Sr₃Lu(BO₃)₃ (R3̄, #148) / r2SCAN / CBM effective mass 0.50 m_0
Rb₃PaPu₃Se₈ (R3̄m, #166) / r²SCAN+rVV10 / CBM effective mass 44.00 m_0
Ge2SnS2Se4 (P3m1) / TASK / CBM effective mass 0.42 m_0
SrSbBiO₆ (P312, #149) / optPBE-vdW / CBM effective mass 0.44 m_0
Al₂AmCl₈ (P2/c, #13) / r²SCAN+rVV10 / CBM effective mass 0.58 m_0
SrSnSiS4 (P21/m) / r2SCAN / CBM effective mass 0.93 m_0
Ba₂LuS₃Br (P4/nmm, #129) / r²SCAN+rVV10 / CBM effective mass 0.39 m_0
C₄H₃KN₂O₄ (C2/c, #15) / r²SCAN+rVV10 / CBM effective mass 5.40 m_0